DFT results

Task: estimate the DFT-LDA result for rhombohedral ordered In$_{0.5}$Ga$_{0.5}$Se in R3m.
Answer: unit cell volume (hexagonal axes, 12 atoms) 307.1 Å³

Q: What does DFT (PBEsol) give for trigonal TlAuSnF$_6$ in P3m1?
A: The unit cell volume is 139.5 Å³ and the number of atoms in the cell is 9.

Task: estimate the MACE-MPA-0 (machine-learned potential) result for FeCo3PtNi3 in P-4m2.
Answer: conventional cell volume 93.99 Å³, number of atoms in the cell 8 and volume per atom 11.75 Å³

Task: estimate the r2SCAN meta-GGA result for cubic Cs$_2$PbCuF$_6$ in Fm$\bar{3}$m.
Answer: volume of the unit cell (Z = 4) 724.8 Å³

Task: estimate the DFT (PBE) result for orthorhombic GaAlPN in I2$_1$2$_1$2$_1$.
Answer: unit cell volume 245.4 Å³ and number of atoms in the cell 16

Q: What does vdW-DF-cx give for GaSb?
A: The cell volume V (8 atoms) is 236.7 Å³.

Task: estimate the PET-OMat-S (machine-learned potential) result for Ta5Co in P2/m.
Answer: unit-cell volume (Z = 1) 101.8 Å³

Q: What does r2SCAN meta-GGA give for orthorhombic Cs$_2$Rb$_2$TeSe in Imma?
A: The unit cell volume is 1230 Å³ and the number of atoms in the cell is 24.

Q: What does SOGGA11 give for tetragonal Zr$_2$AgNi$_3$In$_2$ in P$\bar{4}$m2?
A: The unit cell volume (8 atoms) is 140.0 Å³.

Q: What does MACE-MPA-0 (machine-learned potential) give for orthorhombic InAlAsSb in Pmm2?
A: The cell volume is 117.7 Å³ and the number of atoms in the cell is 4.

Q: What does r2SCAN meta-GGA give for tetragonal GeSi$_7$C$_8$ in P$\bar{4}$m2?
A: The conventional cell volume is 168.4 Å³, the number of formula units Z is 1 and the volume per atom is 10.52 Å³.

Q: What does PET-OMat-S (machine-learned potential) give for trigonal HfWC in P3m1?
A: The volume of the unit cell (Z = 1) is 42.45 Å³ and the volume per atom is 14.15 Å³.

Q: What does r2SCAN meta-GGA give for cubic Ir$_2$ZnIn in Fm$\bar{3}$m?
A: The cell volume V is 242.9 Å³ and the number of atoms in the cell is 16.

Task: estimate the PBE+U result for orthorhombic EuNi$_2$Ge$_4$ in Fddd.
Answer: volume of the conventional unit cell (Z = 8) 1144 Å³ and volume per atom 20.43 Å³

Task: estimate the r2SCAN meta-GGA result for CsLiMoO4 in F-43m.
Answer: unit-cell volume (28 atoms) 625.0 Å³ and volume per atom 22.32 Å³

Task: estimate the r2SCAN meta-GGA result for monoclinic Na$_2$YScSe$_4$ in P2/m.
Answer: cell volume V (8 atoms) 194.5 Å³

Q: What does HISS+SOC give for tetragonal AgGa$_4$AlTe$_8$ in P$\bar{4}$2m?
A: The volume of the unit cell is 436.5 Å³ and the number of formula units Z is 1.

Q: What does DFT-LDA give for monoclinic Pb$_2$S$_3$ in C2/m?
A: The cell volume (10 atoms) is 248.8 Å³.

Q: What does PET-OMAD-S (machine-learned potential) give for anti-ReO3 Cu$_3$N?
A: The cell volume (Z = 1) is 53.53 Å³.

Q: What does r2SCAN meta-GGA give for rhombohedral LiBiO$_3$ in R3c?
A: The unit cell volume (hexagonal axes) is 346.8 Å³ and the number of formula units Z is 6.

Task: estimate the DFT (PBEsol) result for tetragonal ScV$_2$ in I4/mmm.
Answer: unit cell volume 97.38 Å³, number of atoms in the cell 6 and volume per atom 16.23 Å³

Q: What does DFT (PBEsol) give for Sr7CuZr8(BO3)16 in P1?
A: The cell volume (80 atoms) is 948.0 Å³.

Task: estimate the DFT (PBEsol) result for orthorhombic In$_3$NbO$_4$ in Imm2.
Answer: unit-cell volume 296.2 Å³ and number of formula units Z 2

Task: estimate the PET-OMat-S (machine-learned potential) result for TaNbMo3 in R3m.
Answer: unit cell volume (hexagonal axes, 15 atoms) 250.2 Å³ and volume per atom 16.68 Å³